Computed values

| Formula | Space group | System | Theory | Result |
|---|---|---|---|---|
| pauflerite (VO(SO4)) | - | at 300 K | r²SCAN+U | ρc_v 2.25 MJ/(m³ K) |
| Tl3BO3 | No. 176 | at 300 K | DFT (r2SCAN) | ρc_v 1.62 MJ/(m³ K) |
| Ag2Al2SnS6 | No. 12 | at 300 K | DFT (r2SCAN) | ρc_v 1.68 MJ/(m³ K); 3rd-order/2nd-order force ratio in percent for thermal displacements with classical statistics 17 |
| Sr2GaNbO6 | No. 87 | at 600 K | DFT (r2SCAN) | ρc_v 3.17 MJ/(m³ K) |
| CsVO3 | No. 57 | at 300 K | DFT (r2SCAN) | ρc_v 1.65 MJ/(m³ K) |